Task: estimate the r²SCAN result for LiZnGa (P63/mmc).
Answer: cell volume (Z = 2) 93.24 Å³